{"compound": "ZrTiZnGa", "space_group": "I4̄m2, No. 119", "method": "r2SCAN meta-GGA", "cell volume (Z = 2) [Å³]": 135.4}